formula	space group	method	result
InGeSe3	P-31m	rev-vdW-DF2	conventional cell volume 258.6 Å³; number of atoms in the cell 10; volume per atom 25.86 Å³
Rb2Cs4O	I4/mmm	r²SCAN	conventional cell volume (56 atoms) 4080 Å³; volume per atom 72.85 Å³
CaHfO3	R-3	MS-PBEl	conventional cell volume (hexagonal axes, 30 atoms) 413.4 Å³
Cd2Mg4TeSe5	P1	SevenNet-0 (machine-learned potential)	conventional cell volume (Z = 1) 347.0 Å³
Bi2SSe2	R-3m	LDA	conventional cell volume (hexagonal axes) 394.5 Å³; number of formula units Z 3; volume per atom 26.30 Å³
CdGeBi2	I-42d	PET-OMAD-S (machine-learned potential)	conventional cell volume (Z = 4) 548.4 Å³
C15 Bi2K	-	r2SCAN+rVV10	conventional cell volume (24 atoms) 854.6 Å³
SnCd2Se3S	Cm	r²SCAN	conventional cell volume 408.9 Å³; number of formula units Z 2
TiO2-II	-	Buckingham (force field)	conventional cell volume 120.1 Å³; number of formula units Z 4
cubic PbCsF3	-	r²SCAN	conventional cell volume (Z = 1) 113.0 Å³
Ni13Si3	Im-3m	r²SCAN	conventional cell volume 334.4 Å³; number of atoms in the cell 32
CuAs2O4	P42/mbc	rev-vdW-DF2	conventional cell volume 423.4 Å³; number of atoms in the cell 28; volume per atom 15.12 Å³